Formula	Space group	Functional	DOS within ~0.2 eV of EF [states/eV per atom]	Average Fermi velocity [10⁵ m/s]
Sc2O	P-3m1	LDA	0.979	2.371